Computed values

PdPtFe₄ (F4̄3m, #216)
functional: DFT-LDA
net magnetic moment: 9.59 μB/formula unit

SnFeLa (P4/nmm, #129)
functional: r²SCAN
magnetic moment: 0.00 μB/formula unit

La₂Te₃ (dilanthanum tritelluride) (R3̄c, #167)
functional: r2SCAN+rVV10
total magnetic moment: 0.00 μB per formula unit

Al₃YS₆ (P4/ncc, #130)
functional: r2SCAN+rVV10
magnetic moment: 0.00 μB/formula unit

GaRhFe₂ (F4̄3m, #216)
functional: r²SCAN
total spin moment: 5.59 μB per formula unit

NiMn₃Fe₁₂ (Pm3̄m, #221)
functional: SOGGA
remark: another spin order may be lower
net magnetisation per formula unit: 29.16 Bohr magnetons

BiCuO2 (P21/m)
functional: HSE
magnetic moment: 0.00 μB per formula unit

FeCrWO6 (Cmmm)
functional: GGA-PBE
net magnetisation per formula unit: 0.00 Bohr magnetons